Calculated properties

Ba2 Ge2 O1 S6 Zn1 [P4̄2₁m] was studied in r2SCAN, where its total magnetic moment per formula unit equals 0.00 μB.